Calculated properties

kyanite (Al2SiO5) (P-1), temperature: 300 / Boltzmann equation in the hybrid HSE06 / mean lattice thermal conductivity at 300 K by the Boltzmann equation in HSE06 22.06 W/(m K) / lattice thermal conductivity in its worst direction at 300 K by the Boltzmann equation in HSE06 20.10 W/(m K) / ratio of the best direction's lattice thermal conductivity to the worst's at 300 K by the Boltzmann equation in HSE06 1.26 / mean width of the phonons, as a share of their frequency, at 300 K by the Boltzmann equation in HSE06 0.80 % / share of the lattice thermal conductivity that is tunnelling between modes at 300 K by the Boltzmann equation in HSE06 3.92 %; vs lab value: thermal conductivity = 14.16 W/(m K) (kyanite, 293 K)
rhombohedral InGeSe (R-3m), temperature: 300 / Boltzmann equation in the hybrid HSE06+D3 / mean lattice thermal conductivity at 300 K by the Boltzmann equation in HSE06 12.08 W/(m K) / lattice thermal conductivity in its worst direction at 300 K by the Boltzmann equation in HSE06 2.76 W/(m K) / ratio of the best direction's lattice thermal conductivity to the worst's at 300 K by the Boltzmann equation in HSE06 6.07 / mean width of the phonons, as a share of their frequency, at 300 K by the Boltzmann equation in HSE06 0.55 % / share of the lattice thermal conductivity that is tunnelling between modes at 300 K by the Boltzmann equation in HSE06 0.34 %